DFT results

Compound  Space group  Case  Method  Result
orthorhombic AgNO2  #44  -  HSE06  computed direct gap Eg^dir 3.37 eV
cubic CuMgP  #198  spin-unpolarized  r²SCAN  formation energy per atom -0.4 eV per atom